Simulation summary

According to r2SCAN, MoFe4Ge4 (space group I4/m) has a largest atomic magnetic moment of 2.33 μB, a μ0M of 0.00 T, a spin polarization ratio at the Fermi energy (absolute value) of 0.00 % and a ferromagnetic stabilization energy relative to the lowest competing magnetic order of -62 meV per magnetic atom.